DFT results

| Crystal | Space group | Functional | Result |
|---|---|---|---|
| ThO2 | P4/nmm | r2SCAN | unit cell volume (6 atoms) 83.76 Å³ |
| sodium periodate | Pnc2 | r2SCAN | cell volume (12 atoms) 152.9 Å³ |
| Hf2CuPd | Fm-3m | PBEsol | cell volume (Z = 4) 273.8 Å³ |
| BaPd2PSb | P4mm | SCAN | unit cell volume 116.5 Å³; number of atoms in the cell 5 |